Computed values

Boltzmann equation in PET-MAD, on a structure that the potential relaxed and DFT didn't gives Mg4Zn5V6O24 (space group I-4) (temperature: 300) a mean lattice thermal conductivity κL at 300 K (BTE, machine learning potential) of 1.28 W m⁻¹ K⁻¹, a κph at 300 K along the most thermally conductive direction, from the BTE using a machine learning potential (MLP) of 1.45 W m⁻¹ K⁻¹, a lattice thermal conductivity along the least conductive direction at 300 K (BTE, machine-learned potential) of 0.93 W m⁻¹ K⁻¹, a ratio of largest to smallest principal lattice thermal conductivity at 300 K from the phonon Boltzmann equation with a machine-learnt potential of 1.56, an isotopically pure mean κL at 300 K (MLIP, BTE) of 1.28 W m⁻¹ K⁻¹ and a phonon ⟨Γ/ω⟩ at 300 K (MLIP, BTE) of 5.58 %.

Boltzmann equation in PET-OMat, on a structure that the potential relaxed and DFT didn't gives SrZnNi3O8 (space group R-3m) (temperature: 300) a mean lattice thermal conductivity κL at 300 K (BTE, machine learning potential) of 5.40 W m⁻¹ K⁻¹, a κph at 300 K along the most thermally conductive direction, from the BTE using a machine learning potential (MLP) of 6.20 W m⁻¹ K⁻¹, a lattice thermal conductivity along the least conductive direction at 300 K (BTE, machine-learned potential) of 3.79 W m⁻¹ K⁻¹, a ratio of largest to smallest principal lattice thermal conductivity at 300 K from the phonon Boltzmann equation with a machine-learnt potential of 1.64, an isotopically pure mean κL at 300 K (MLIP, BTE) of 5.48 W m⁻¹ K⁻¹ and a phonon ⟨Γ/ω⟩ at 300 K (MLIP, BTE) of 1.77 %.

Boltzmann equation in PET-MAD, on a structure that the potential relaxed and DFT didn't predicts that BaMgPt2O6 (space group P63/mcm) (temperature: 300) has a mean lattice thermal conductivity κL at 300 K (BTE, machine learning potential) of 9.16 W m⁻¹ K⁻¹, a κph at 300 K along the most thermally conductive direction, from the BTE using a machine learning potential (MLP) of 12.61 W m⁻¹ K⁻¹, a lattice thermal conductivity along the least conductive direction at 300 K (BTE, machine-learned potential) of 2.26 W m⁻¹ K⁻¹, a ratio of largest to smallest principal lattice thermal conductivity at 300 K from the phonon Boltzmann equation with a machine-learnt potential of 5.59, an isotopically pure mean κL at 300 K (MLIP, BTE) of 9.45 W m⁻¹ K⁻¹ and a phonon ⟨Γ/ω⟩ at 300 K (MLIP, BTE) of 1.04 %.

Boltzmann equation in PET-MAD, on a structure that the potential relaxed and DFT didn't predicts that MgAlSbTe (space group R3m) (temperature: 300) has a mean lattice thermal conductivity κL at 300 K (BTE, machine learning potential) of 18.70 W m⁻¹ K⁻¹, a κph at 300 K along the most thermally conductive direction, from the BTE using a machine learning potential (MLP) of 20.82 W m⁻¹ K⁻¹, a lattice thermal conductivity along the least conductive direction at 300 K (BTE, machine-learned potential) of 14.47 W m⁻¹ K⁻¹, a ratio of largest to smallest principal lattice thermal conductivity at 300 K from the phonon Boltzmann equation with a machine-learnt potential of 1.44, an isotopically pure mean κL at 300 K (MLIP, BTE) of 19.73 W m⁻¹ K⁻¹ and a phonon ⟨Γ/ω⟩ at 300 K (MLIP, BTE) of 0.45 %.

Boltzmann equation in PET-OMat, on a structure that the potential relaxed and DFT didn't predicts that MgMnTe2 (space group P-4m2) (temperature: 300) (remark: without scattering by spins) has a mean lattice thermal conductivity κL at 300 K (BTE, machine learning potential) of 10.49 W m⁻¹ K⁻¹, a κph at 300 K along the most thermally conductive direction, from the BTE using a machine learning potential (MLP) of 10.56 W m⁻¹ K⁻¹, a lattice thermal conductivity along the least conductive direction at 300 K (BTE, machine-learned potential) of 10.35 W m⁻¹ K⁻¹, a ratio of largest to smallest principal lattice thermal conductivity at 300 K from the phonon Boltzmann equation with a machine-learnt potential of 1.02, an isotopically pure mean κL at 300 K (MLIP, BTE) of 10.79 W m⁻¹ K⁻¹ and a lattice contribution to the a-axis thermal conductivity at 300 K (MLFF + BTE) of 10.56 W m⁻¹ K⁻¹.

Boltzmann equation in PET-MAD, on a structure that the potential relaxed and DFT didn't predicts that CsCdSb (space group P4/nmm) (temperature: 300) has a mean lattice thermal conductivity κL at 300 K (BTE, machine learning potential) of 1.09 W m⁻¹ K⁻¹, a κph at 300 K along the most thermally conductive direction, from the BTE using a machine learning potential (MLP) of 1.39 W m⁻¹ K⁻¹, a lattice thermal conductivity along the least conductive direction at 300 K (BTE, machine-learned potential) of 0.49 W m⁻¹ K⁻¹, a ratio of largest to smallest principal lattice thermal conductivity at 300 K from the phonon Boltzmann equation with a machine-learnt potential of 2.86, an isotopically pure mean κL at 300 K (MLIP, BTE) of 1.09 W m⁻¹ K⁻¹ and a phonon ⟨Γ/ω⟩ at 300 K (MLIP, BTE) of 4.23 %.

Boltzmann equation in PET-MAD, on a structure that the potential relaxed and DFT didn't gives Bi2TeO6 (space group Pbca) (temperature: 300) a mean lattice thermal conductivity κL at 300 K (BTE, machine learning potential) of 2.98 W m⁻¹ K⁻¹, a κph at 300 K along the most thermally conductive direction, from the BTE using a machine learning potential (MLP) of 3.94 W m⁻¹ K⁻¹, a lattice thermal conductivity along the least conductive direction at 300 K (BTE, machine-learned potential) of 1.59 W m⁻¹ K⁻¹, a ratio of largest to smallest principal lattice thermal conductivity at 300 K from the phonon Boltzmann equation with a machine-learnt potential of 2.47, an isotopically pure mean κL at 300 K (MLIP, BTE) of 2.98 W m⁻¹ K⁻¹ and a phonon ⟨Γ/ω⟩ at 300 K (MLIP, BTE) of 2.66 %.

Boltzmann equation in PET-MAD, on a structure that the potential relaxed and DFT didn't gives MgRh2TiO6 (space group R3) (temperature: 300) a mean lattice thermal conductivity κL at 300 K (BTE, machine learning potential) of 15.85 W m⁻¹ K⁻¹, a κph at 300 K along the most thermally conductive direction, from the BTE using a machine learning potential (MLP) of 17.62 W m⁻¹ K⁻¹, a lattice thermal conductivity along the least conductive direction at 300 K (BTE, machine-learned potential) of 14.96 W m⁻¹ K⁻¹, a ratio of largest to smallest principal lattice thermal conductivity at 300 K from the phonon Boltzmann equation with a machine-learnt potential of 1.18, an isotopically pure mean κL at 300 K (MLIP, BTE) of 15.90 W m⁻¹ K⁻¹ and a phonon ⟨Γ/ω⟩ at 300 K (MLIP, BTE) of 1.33 %.